Benchmark for fcc Pt

Entropy at 300 K. Calculations give 40.35 J/(K mol Pt) with PET-OMAD-S (machine-learned potential), 40.69 J/(K mol Pt) with PBEsol, 42.68 J/(K mol Pt) with PBE and 41.93 J/(K mol Pt) with r2SCAN. Measurements give 41.63 J/(mol K) (standard entropy, fcc, 298 K), 42 J/(mol K) (standard entropy, cubic) and 9.95 cal/(mol K) (standard entropy, Ag type (fcc), 298 K).

Thermal expansion at 300 K. Calculations give 8.251 10⁻⁶/K with PBEsol, 9.169 10⁻⁶/K with r2SCAN, 9.477 10⁻⁶/K with PET-OMAD-S (machine-learned potential) and 9.535 10⁻⁶/K with PBE. In the lab it is 9 10⁻⁶/K (fcc, 293 K) and 9.1 10⁻⁶/K (298 K, annealed).

Lattice thermal conductivity at 300 K. Calculations give 9.5 W/(m K) with r2SCAN. Measurements give 69.5 W/(m K) (thermal conductivity, 291 K, hard platinum) and 0.71 W/(cm K), or 71 W/(m K) (thermal conductivity, fcc (A1), 273 K).